Within r2SCAN+rVV10, Sc3S2 in R-3m is found to have a unit cell volume (hexagonal axes, Z = 3) of 290.6 Å³ and a volume per atom of 19.37 Å³. Within GGA-PBE, GeSb2Se4 in I-4m2 is found to have a unit cell volume of 372.7 Å³ and a number of atoms in the cell of 14. beta-PbO2 in P42/mnm was studied in PET-OMAD-S (machine-learned potential), where its unit cell volume equals 85.83 Å³ and its number of formula units Z equals 2. Sr4GeTe2 in I-42d was studied in r2SCAN+rVV10, where its unit cell volume equals 949.2 Å³ and its number of formula units Z equals 4. Zr2HfPb3O9 in Cmmm was studied in MACE-MPA-0 (machine-learned potential), where its unit cell volume (Z = 2) equals 443.0 Å³. Within GGA-PBE, HfO2 in P42/nmc is found to have a unit cell volume of 67.34 Å³, a number of formula units Z of 2 and a volume per atom of 11.22 Å³. Sc2Sr3O6 in I4/mmm was studied in PET-MAD-S 1.6+D3(BJ) (machine-learned potential), where its unit cell volume (22 atoms) equals 326.8 Å³. Within r2SCAN+rVV10, AgBa10Na9Te10F10 in P-4 is found to have a unit cell volume of 1071 Å³, a number of formula units Z of 1 and a volume per atom of 26.78 Å³. Within PET-MAD-S 1.6 (machine-learned potential), AlBSb2 in P-4m2 is found to have a unit cell volume of 94.08 Å³ and a number of formula units Z of 1. Within vdW-DF-C09, CdNbI4 in C2/m (remark: doubtful: the cells may be in different spin or electronic states, so their differences needn't come from the stated change) is found to have a unit cell volume of 394.0 Å³, a number of formula units Z of 2 and a volume per atom of 32.84 Å³. Ga3Co4Ge in P4/mmm was studied in PET-OMat-S (machine-learned potential), where its unit cell volume (8 atoms) equals 96.82 Å³. CSc2 in P-3m1 was studied in r²SCAN, where its unit cell volume (3 atoms) equals 54.37 Å³. WTeO6 in Pmma was studied in GGA-PBEsol, where its unit cell volume equals 217.6 Å³ and its number of atoms in the cell equals 16. Within r²SCAN, In2Ag2MgSr in P-3m1 is found to have a unit cell volume of 149.3 Å³ and a number of formula units Z of 1. Within r²SCAN, GeO2 in I41/amd is found to have a unit cell volume of 124.6 Å³ and a number of formula units Z of 4. Al2In3P5 in C2 was studied in GGA-PBEsol, where its unit cell volume (20 atoms) equals 463.7 Å³ and its volume per atom equals 23.18 Å³.